Simulation summary

DFT-r2SCAN run on rhombohedral Fe3NiSi4 [R3, no. 146] finished: enthalpy of formation = -0.34 eV per atom
PET-MAD-S 1.6+D3(BJ) (machine-learned potential) run on Ta2NbVS10 [Pm] finished: enthalpy of formation = -0.84 eV per atom